Computed values

[r2SCAN+D3(BJ)] Zr3SnO8 (Immm): unit cell volume = 302.7 Å³, number of atoms in the cell = 24
[r2SCAN] cubic Ga3Ni4Mg (#229): unit cell volume (16 atoms) = 195.0 Å³, volume per atom = 12.19 Å³
[PBEsol] Pb5S4Se (I-4m2): unit cell volume = 715.3 Å³, number of atoms in the cell = 20
[rMS-RPBEl] tetragonal Al5Ru (#123): unit cell volume = 94.25 Å³, number of atoms in the cell = 6
[r2SCAN+rVV10] monoclinic Y6CTe2 (#14): unit cell volume (18 atoms) = 477.4 Å³
[r2SCAN+rVV10] orthorhombic ZnMgGe2As4 (#17): unit cell volume (16 atoms) = 383.5 Å³, volume per atom = 23.97 Å³
[r2SCAN] trigonal Au6MgCa2 (#164): unit cell volume (9 atoms) = 186.5 Å³
[PET-OMAD-S (machine-learned potential)] tetragonal AgVSi2 (#123): unit cell volume (Z = 1) = 56.77 Å³
[r2SCAN+rVV10] orthorhombic In2Ba3S5Cl2 (#38): unit cell volume (24 atoms) = 679.7 Å³
[MACE-MPA-0+D3(BJ) (machine-learned potential)] orthorhombic Ti2N2O (#36): unit cell volume (20 atoms) = 319.7 Å³
[r2SCAN+rVV10] monoclinic P4O6 (tetraphosphorus hexaoxide) (#11): unit cell volume (20 atoms) = 297.4 Å³
[r2SCAN] Pd15CuZn4 (P4/mmm): unit cell volume = 288.8 Å³, number of atoms in the cell = 20
[Stillinger-Weber (force field)] tetragonal Hg4SSe3 (#115): unit cell volume (8 atoms) = 218.8 Å³
[r2SCAN] triclinic Na4SiO4 (tetrasodium orthosilicate) (#2): unit cell volume = 225.9 Å³, number of formula units Z = 2, volume per atom = 12.55 Å³
[optB88-vdW] hexagonal BaRbSb (#194): unit cell volume = 238.3 Å³, number of atoms in the cell = 6
[r2SCAN] TaV2B2 (P4/mbm): unit cell volume (Z = 4) = 214.6 Å³, volume per atom = 10.73 Å³
[PET-OMat-S (machine-learned potential)] orthorhombic Sc4PAsBi2 (#74): unit cell volume = 749.7 Å³, number of formula units Z = 4
[r2SCAN] Sr2PtZn (R3m): unit cell volume (hexagonal axes, 12 atoms) = 398.1 Å³
[PET-MAD-S 1.6 (machine-learned potential)] L12 AlZr3: unit cell volume (4 atoms) = 84.88 Å³, volume per atom = 21.22 Å³
[PBEsol] PdAuZn10 (C2/m): unit cell volume (24 atoms) = 336.3 Å³
[PBE] monoclinic MoCrO4 (#12): unit cell volume = 251.8 Å³, number of formula units Z = 4, volume per atom = 10.49 Å³
[r2SCAN] tetragonal PdNiLaSi2 (#119): unit cell volume (10 atoms) = 173.4 Å³
[r2SCAN] hexagonal diamond elemental silicon: unit cell volume = 80.65 Å³, number of atoms in the cell = 4, volume per atom = 20.16 Å³
[HISS] cubic SbRh3 (#221): unit cell volume = 58.76 Å³, number of atoms in the cell = 4
[r2SCAN] rhombohedral La2Te (#166): unit cell volume (hexagonal axes, Z = 3) = 349.0 Å³
[PET-OMat-S (machine-learned potential)] hexagonal Al2MnGe (#194): unit cell volume (8 atoms) = 117.0 Å³, volume per atom = 14.62 Å³
[PBEsol] orthorhombic In3Pd (#63): unit cell volume = 335.7 Å³, number of atoms in the cell = 16
[PBEsol] orthorhombic TcPbO3 (#74): unit cell volume = 246.4 Å³, number of formula units Z = 4
[PBEsol] trigonal Cd6S2Se3Te (#156): unit cell volume = 334.7 Å³, number of formula units Z = 1
[PBEsol] CrPd3Co2O6 (C2/m): unit cell volume = 248.1 Å³, number of atoms in the cell = 24
[PET-OMat-S (machine-learned potential)] rhombohedral BiInK2Br6 (#146): unit cell volume (hexagonal axes) = 1216 Å³, number of formula units Z = 3
[vdW-DF3-opt1] monoclinic HSbS2 (#12): unit cell volume = 324.6 Å³, number of formula units Z = 4, volume per atom = 20.29 Å³